Calculated properties

r2SCAN meta-GGA run on VRu3 (Pmm2) finished: wavelength (dip in reflectance) = 690 nm, reflectance (dip in reflectance) = 66 %
r2SCAN meta-GGA run on Ni2TiIn (P4/mmm, tetragonal) finished: wavelength (dip in reflectance) = 530 nm, reflectance (dip in reflectance) = 47 %